## BiGa2AlSe6 [C2/c, no. 15]
r2SCAN+rVV10 results
rms displacement along one axis at 0 K (Bi): 0.040 Å
rms displacement along one axis at 0 K (Ga): 0.048 Å
rms displacement along one axis at 0 K (Al): 0.055 Å
rms displacement along one axis at 0 K (Se): 0.048 Å

## NaH2PO4·2H2O [P212121]
DFT-r2SCAN results
rms displacement along one axis at 0 K (Na): 0.070 Å
rms displacement along one axis at 0 K (H): 0.140 Å
rms displacement along one axis at 0 K (P): 0.048 Å
rms displacement along one axis at 0 K (O): 0.072 Å